DFT results

Formula & Symmetry & Case & Theory & Result \\
\hline
Cs2LiIrH6 & P-3m1 & - & r2SCAN shifted to the HSE06 gap with spin–orbit coupling & long-wavelength refractive index 1.80; electronic part of the relative permittivity (ε$_{el}$) 3.23; refractive index at 589 nm 1.84; optical birefringence (λ → ∞) 0.007; birefringence (λ = 589 nm) 0.009; ν$_d$ 29 \\
Na2Zr4(AsO4)3(PO4)3 & R32 & - & DFT (r2SCAN) & V$_{zz}$ at the Na nucleus -0.72 ×10²¹ V/m²; Na-site field-gradient asymmetry parameter 0.00; Na quadrupolar coupling constant C$_Q$ (absolute value) 1.80 MHz; highest zero-field quadrupole resonance frequency of the Na nuclei 0.899 MHz; V$_{zz}$ at the As nucleus 1.24 ×10²¹ V/m²; As-site field-gradient asymmetry parameter 0.52 \\
Mg(ClO$_3$)$_2$·6H$_2$O & P2$_1$/c, no. 14 & - & r2SCAN+rVV10 & V$_{zz}$ at the Mg nucleus -0.44 ×10²¹ V/m²; Mg-site field-gradient asymmetry parameter 0.69; Mg quadrupolar coupling constant C$_Q$ (absolute value) 2.13 MHz; highest zero-field quadrupole resonance frequency of the Mg nuclei 0.593 MHz; V$_{zz}$ at the Cl nucleus -28.9 ×10²¹ V/m²; Cl-site field-gradient asymmetry parameter 0.02 \\
InSeS & P2$_1$/c, no. 14 & $\mathrm{Cd_{In}}$, substituted fraction x = 1/8 & hybrid DFT (HSE06) & calculated widest band gap in the vicinity of the Fermi level 1.993 eV; calculated energy separation between the highest filled and lowest empty states 0.000 eV \\
In$_3$AlO$_6$ & P$\bar{6}$m2, no. 187 & $\mathrm{N_{O}}$ (next to 4 In), substituted fraction x = 1/18 & MACE-MPA-0 (machine-learned potential) & ΔE$_{sub}$ 4.24 eV \\
ScSeS & P2$_1$, no. 4 & - & DFT (r2SCAN) & D(E$_F$) 0.063 per eV per atom \\
Na4Mg3H10 & I4/mmm & - & DFT (r2SCAN) & r2SCAN-calculated gap in the absence of spin-orbit effects 3.63 eV \\
RaCaGdBiO$_6$ & C2/c, no. 15 & - & DFT (r2SCAN) & magnetization M 0.00 Bohr magnetons per atom \\